First-principles data

compound; space group; functional; remark; result
CsCaZnCl5; #15; r2SCAN+rVV10; -; magnetic moment 0.00 μB per formula unit
full-Heusler Co2FeAl; -; LDA; -; magnetic moment 4.84 μB per formula unit
AgBa2TaO6; #225; r²SCAN; -; total spin moment per formula unit 0.00 μB
MnCoNi10; #12; r2SCAN+rVV10; another spin order may be lower; magnetic moment 12.72 μB per formula unit